AsNaO9W2 (P212121), N-on-O substitution; r²SCAN, against HSE06's band edges; classical capture barrier: 0.02 eV
CuS3Y4 (Cmmm); r2SCAN meta-GGA; single-crystal elastic constant C11: 132 GPa; single-crystal elastic constant C12: 37.9 GPa; single-crystal elastic constant C13: 85.3 GPa; single-crystal elastic constant C22: 179 GPa; single-crystal elastic constant C23: 28.8 GPa; single-crystal elastic constant C33: 150 GPa